HSE06 hybrid DFT run on Tb₂Te₄O₁₁ in C2/c (remark: 4f levels left out) finished: calculated band gap = 4.63 eV
r2SCAN meta-GGA run on Ta₄Nb₃W₂ in C2/m finished: calculated band gap = 0.00 eV
HSE06 hybrid DFT run on Cs₂NaTbBr₆ in Fm-3m (remark: 4f levels left out) finished: calculated band gap = 5.49 eV
r2SCANh run on ordered HgSe₀.₈Te₀.₂ in R3m finished: calculated band gap = 0.00 eV
HSE06 hybrid DFT run on RbMnP₂S₇ in C2 finished: calculated band gap = 0.42 eV
HSE06 hybrid DFT run on BaYbCu₂Se₂F₂ in P4mm (remark: doubtful: the pseudopotential, basis or grid may have caused an error; 4f levels left out) finished: calculated band gap = 2.44 eV
HSE06 hybrid DFT run on Sr₄CoRuO₈ in Cmmm finished: calculated band gap = 2.57 eV
r2SCAN+U run on Li₂TiVO₄ in P2/m finished: calculated band gap = 0.28 eV
HSE06 hybrid DFT run on CuScBiCrO6 in Cm (remark: doubtful) finished: calculated band gap = 1.34 eV
HSE06 hybrid DFT run on C₁₁H₉N₅O₆ in P-1 finished: calculated band gap = 2.71 eV
HSE06 hybrid DFT run on Cu₂ZnSi₀.₃₃₃Ge₀.₆₆₇Te₄ in I-42m, random solid solution finished: calculated band gap = 0.56 eV
HSE06 hybrid DFT run on Ag₃SiTe₄ in Pmn2₁ finished: calculated band gap = 0.00 eV
HSE06 hybrid DFT run on NaBaAgGeSe₄ in I-4, in the NaBaAgSnSe₄ lattice finished: calculated band gap = 1.88 eV
DFT-LDA run on Mg3Hf2Ru in P4/mmm finished: calculated band gap = 0.00 eV
r2SCAN meta-GGA run on Sc₃Ru₄In in Im-3m finished: calculated band gap = 0.00 eV
HSE06 hybrid DFT run on K₃Ag₃P₂ in R-3m finished: calculated band gap = 1.73 eV